{"formula": "orthorhombic Ag2Te", "sg": "Pnma", "case": "temperature: 600", "xc": "PET-OMat, anharmonic (SCPH), on a structure that the potential relaxed and DFT didn't", "MLP-based SCPH phonon entropy S_ph at 600 K [J/(mol K)]": 210.6, "lowest temperature of dynamical stability from SCPH with an MLIP [K]": 660}